r2SCAN+U+rVV10 gives CrF3 (R-3) an E_above_hull of 101 meV per atom and a crystallographic density D<sub>x</sub> of 3.65 g cm⁻³. In experiments on CrF3 (rhombohedral, R-3c), the density is 3.8 g/cm³.

r2SCAN+rVV10 predicts that RbAgHfTeSe<sub>2</sub> (No. 11) has an E_above_hull of 0.0 meV per atom, a cohesive energy of 4.26 eV/atom, a crystallographic density D<sub>x</sub> of 6.51 g cm⁻³ and a formation energy with SOC of -1.158 eV/atom.

r2SCAN+rVV10 gives K<sub>2</sub>ZnSnSe<sub>4</sub> (No. 121) an E_above_hull of 0.0 meV per atom, a cohesive energy of 3.23 eV/atom, a crystallographic density D<sub>x</sub> of 4.50 g cm⁻³ and a formation energy with SOC of -1.007 eV/atom.

r2SCAN meta-GGA predicts that RbGd<sub>3</sub>F<sub>10</sub> (No. 186) has an E_above_hull of 0.0 meV per atom, a cohesive energy of 5.77 eV/atom and a crystallographic density D<sub>x</sub> of 6.06 g cm⁻³.

r2SCAN+rVV10 predicts that DyErGeCl<sub>2</sub> (No. 156) (remark: 4f levels left out) has an E_above_hull of 0.0 meV per atom and a crystallographic density D<sub>x</sub> of 6.13 g cm⁻³.

r2SCAN+rVV10 gives Rb3Bi2ZrTe6 (C2/m) an E_above_hull of 45 meV per atom, a cohesive energy of 3.24 eV/atom and a crystallographic density D<sub>x</sub> of 5.73 g cm⁻³.

r2SCAN+U predicts that Na<sub>2</sub>TlFeF<sub>6</sub> (No. 146) has an E_above_hull of 55 meV per atom, a crystallographic density D<sub>x</sub> of 4.63 g cm⁻³ and a formation energy with SOC of -2.629 eV/atom.

r2SCAN meta-GGA gives G-lanthanum pyrosilicate (No. 14) an E_above_hull of 5 meV per atom, a cohesive energy of 6.86 eV/atom and a crystallographic density D<sub>x</sub> of 4.69 g cm⁻³. As measured, it has a density of 4.85 g/cm³ (monoclinic).

r2SCAN meta-GGA gives Ba(ClO4)2·3H2O (P63/m) an E_above_hull of 47 meV per atom, a cohesive energy of 3.38 eV/atom and a crystallographic density D<sub>x</sub> of 2.94 g cm⁻³. In the lab, it shows a density of 2.87 g/cm³.

r2SCAN+rVV10 predicts that Cs<sub>2</sub>Li<sub>2</sub>PbBr<sub>6</sub> (No. 12) has an E_above_hull of 65 meV per atom, a cohesive energy of 3.15 eV/atom, a crystallographic density D<sub>x</sub> of 4.03 g cm⁻³ and a formation energy with SOC of -1.591 eV/atom.

r2SCAN+rVV10 gives Cs<sub>2</sub>AgICl<sub>4</sub> (No. 74) an E_above_hull of 155 meV per atom, a cohesive energy of 2.74 eV/atom, a crystallographic density D<sub>x</sub> of 3.62 g cm⁻³ and a formation energy with SOC of -1.318 eV/atom.

r2SCAN+rVV10 gives Rb2YBiTe4 (P2/m) an E_above_hull of 3 meV per atom, a cohesive energy of 3.51 eV/atom, a crystallographic density D<sub>x</sub> of 5.41 g cm⁻³ and a formation energy with SOC of -1.153 eV/atom.

r2SCAN+rVV10 gives Rb<sub>3</sub>CaSn<sub>2</sub>Br<sub>9</sub> (No. 164) an E_above_hull of 72 meV per atom, a cohesive energy of 3.22 eV/atom, a crystallographic density D<sub>x</sub> of 3.68 g cm⁻³ and a formation energy with SOC of -1.552 eV/atom.

r2SCAN+U+rVV10 predicts that C<sub>10</sub>H<sub>22</sub>MnN<sub>4</sub>O<sub>16</sub>P<sub>4</sub> (No. 2) has an E_above_hull of 195 meV per atom and a crystallographic density D<sub>x</sub> of 2.02 g cm⁻³.

r2SCAN meta-GGA predicts that HgPdF<sub>4</sub> (No. 14) has an E_above_hull of 14 meV per atom, a cohesive energy of 2.85 eV/atom, a crystallographic density D<sub>x</sub> of 7.61 g cm⁻³ and a formation energy with SOC of -1.489 eV/atom.

r2SCAN+rVV10 predicts that HgSn<sub>2</sub>Br<sub>6</sub> (No. 12) has an E_above_hull of 15 meV per atom, a cohesive energy of 2.56 eV/atom, a crystallographic density D<sub>x</sub> of 5.54 g cm⁻³ and a formation energy with SOC of -0.710 eV/atom.